CoNiZn2 (I4/mmm)
functional: r2SCAN
Néel temperature TN: 382 K
TMF: 434 K
magnon bandwidth: 174 meV

BaLaCrO4 (I4mm, no. 107)
functional: r2SCAN
Néel temperature TN: 133 K
TMF: 321 K
Curie–Weiss temperature: -330 K
magnon bandwidth: 56 meV
spin-wave velocity along the fastest direction: 24 km s⁻¹

Zn2MnWN4 (I-42m, no. 121)
functional: r2SCAN
Néel temperature TN: 27 K
TMF: 101 K
Curie–Weiss temperature: -273 K

Sc4PdIn3 (P4/mmm, no. 123)
functional: r2SCAN
Néel temperature TN: 165 K
TMF: 285 K
Curie–Weiss temperature: 254 K
magnon bandwidth: 705 meV

Bi5Ru2O12 (C2/m, no. 12)
functional: r2SCAN
Néel temperature TN: 52 K
TMF: 559 K
Curie–Weiss temperature: -1.1 K

CuCrHfS4 (P2)
functional: r2SCAN
Néel temperature TN: 46 K
TMF: 88 K
Curie–Weiss temperature: 64 K
magnon bandwidth: 23 meV
spin-wave velocity along the fastest direction: 3.0 km s⁻¹
spin-wave velocity along the slowest direction: 0.92 km s⁻¹

Ba2Fe2OS2F2 (I4/mmm, no. 139)
functional: r2SCAN
Néel temperature TN: 105 K
TMF: 298 K
Curie–Weiss temperature: -132 K
magnon bandwidth: 51 meV
spin-wave velocity along the fastest direction: 16 km s⁻¹

iron(III) oxyfluoride (P2_1/c, no. 14)
functional: r2SCAN
Néel temperature TN: 774 K
TMF: 1240 K
Curie–Weiss temperature: -1350 K
magnon bandwidth: 141 meV
spin-wave velocity along the fastest direction: 40 km s⁻¹
experimental value: FeOF (rutile, P42/mnm): Néel temperature = 315 K (approximate, Mössbauer)